With r2SCAN, we obtain for Ba2Ag6Zn3 (P-62m) a quadrupole coupling size (Zn) of 10.8 MHz and a highest NQR line (Zn) of 2.98 MHz.
Calculations on CaAlSiO4F (C2/c) with r2SCAN yield a quadrupole coupling size (Al) of 8.01 MHz, a highest NQR line (Al) of 2.32 MHz, a field gradient Vzz (Si) of -0.73 ×10²¹ V/m², a field gradient's asymmetry (Si) of 0.67, a field gradient Vzz (F) of 8.73 ×10²¹ V/m² and a field gradient's asymmetry (F) of 0.58.
Calculations on Rb3CaMn2F9 (P-3m1) with r2SCAN+U yield a quadrupole coupling size (Mn) of 0.894 MHz and a highest NQR line (Mn) of 0.268 MHz.
With r2SCAN+rVV10, we obtain for C6H4ClNO3 (P2_1/c) a quadrupole coupling size (Cl) of 71.8 MHz and a highest NQR line (Cl) of 36.0 MHz.
With r2SCAN, we obtain for SrNiSn3 (Pmn21) a quadrupole coupling size (Ni) of 14.4 MHz and a highest NQR line (Ni) of 7.37 MHz.
Calculations on MnPt6Zn (P4/mmm) with r2SCAN yield a quadrupole coupling size (Zn) of 0.419 MHz and a highest NQR line (Zn) of 0.126 MHz.
With r2SCAN, we obtain for CeCu2Al3 (P6/mmm) a quadrupole coupling size (Al) of 2.37 MHz and a highest NQR line (Al) of 0.654 MHz.
With r2SCAN+rVV10, we obtain for BaAu2BiSb (P4/nmm) a quadrupole coupling size (Bi) of 513 MHz, a highest NQR line (Bi) of 85.5 MHz, a field gradient Vzz (Sb) of 2.39 ×10²¹ V/m², a field gradient's asymmetry (Sb) of 0.00, a quadrupole coupling size (Sb) of 31.3 MHz and a highest NQR line (Sb) of 9.40 MHz.
With r2SCAN, we obtain for CaPdCd (Pnma) a quadrupole coupling size (Pd) of 86.1 MHz, a highest NQR line (Pd) of 23.3 MHz, a field gradient Vzz (Cd) of -4.32 ×10²¹ V/m² and a field gradient's asymmetry (Cd) of 0.04.
With r2SCAN, we obtain for ZrNbZn17 (R3m) a quadrupole coupling size (Nb) of 21.3 MHz and a highest NQR line (Nb) of 3.55 MHz.
Calculations on IrInGa2 (Cmcm) with r2SCAN yield a quadrupole coupling size (Ga) of 22.9 MHz and a highest NQR line (Ga) of 12.8 MHz.
Calculations on NbCoGe (Pnma) with r2SCAN yield a quadrupole coupling size (Co) of 17.9 MHz, a highest NQR line (Co) of 3.73 MHz, a field gradient Vzz (Ge) of 2.91 ×10²¹ V/m², a field gradient's asymmetry (Ge) of 0.65, a quadrupole coupling size (Ge) of 13.8 MHz and a highest NQR line (Ge) of 2.22 MHz.